Calculated properties

formula  space group  functional  unit cell volume (6 atoms) [Å³]
hexagonal Ba1 Cu1 P1  P6_3/mmc, No. 194  LDA  131.9